Calculations on recoil-free γ-ray resonance absorption by tin-119 in PbSnP2O8 (P21/c, no. 14) with r2SCAN meta-GGA yield an isomer shift against CaSnO3 or SnO2 (Sn) of -0.19 mm/s, a quadrupole splitting (Sn) of 0.18 mm/s, a field gradient Vzz (Sn) of -2.13 ×10²¹ V/m² and a field gradient's asymmetry (Sn) of 0.55.
Calculations on SrCuAl2 (Cmcm) with r2SCAN meta-GGA yield an elastic constant (C11) of 130 GPa, an elastic constant (C12) of 26.3 GPa, an elastic constant (C13) of 35.1 GPa, an elastic constant (C22) of 84.0 GPa, an elastic constant (C23) of 18.1 GPa and an elastic constant (C33) of 118 GPa.
With r2SCAN meta-GGA, we obtain for MgAl2SnN4 (P-421c) a formation energy of -0.97 eV/atom.
Calculations on Co substituting for Ni (site 3 of 3) in platinum nickel oxide PtNi3O6 (R3, no. 146) (on 1 of 12 sublattice sites) with r2SCAN meta-GGA yield a net spin moment of the cell of 1 μB and a largest spin moment on one atom of 2.428 μB.
With HSE06 hybrid DFT, we obtain for an Y-site vacancy in melt-quenched amorphous Y40O60 (at.%) (mean across sites) (remark: this method failed its lab check; a learned potential made the glass) an effective correlation energy U (charge -2) of -0.45 eV.
Calculations on Sb4As2Se3 (C2/m, no. 12) with r2SCAN+rVV10 yield a shear modulus of 21.7 GPa, a Young's modulus of 53.6 GPa, a Poisson ratio of 0.23, a density of 5.83 g/cm³, a hydrostatic bulk modulus of 26.8 GPa and a universal anisotropy index of 2.9.
With rVV10, we obtain for C20H12N4NiS8 (P-1, no. 2) (P = 2 GPa) a net magnetic moment of 0.02 μB/atom.
With r2SCAN meta-GGA, we obtain for the (210) surface of AuBe5-type ZrNi5 (F-43m) a surface energy of 2.51 J/m2.
Calculations on Fr2NaAsF6 (Fm-3m) with r2SCAN shifted to the HSE06 gap yield a refractive index at long wavelengths of 1.66, an electronic permittivity of 2.75, a refractive index at 589 nm of 1.68, a Abbe number of 44, an onset of direct absorption at 1 per μm of 6.05 eV and a calculated onset above band gap of 0.09 eV.
Calculations on p-type carriers in lanthanum yttrium sulfide LaY3S6 (P21/m, no. 11) with r2SCAN with spin–orbit coupling yield a Seebeck coefficient at 600 K (doping 1e+18 per cm³) of 554 μV/K, a Seebeck coefficient at 600 K (doping 1e+19 per cm³) of 357 μV/K, a Seebeck coefficient at 600 K (doping 1e+20 per cm³) of 168 μV/K and a Seebeck coefficient at 600 K (doping 1e+21 per cm³) of 23 μV/K.
Calculations on the Sc-Ru compound Sc3Ru2 (I4/mmm, no. 139) with r2SCAN meta-GGA yield a colour CIELAB (L*) of 74, a colour CIELAB (a*) of 3, a colour CIELAB (b*) of 8 and a colour CIELAB (C*) of 8.
With r2SCAN meta-GGA, we obtain for ZrTa2Ga (Cmcm) a quadrupole coupling size (Ga) of 21.3 MHz and a highest NQR line (Ga) of 10.9 MHz.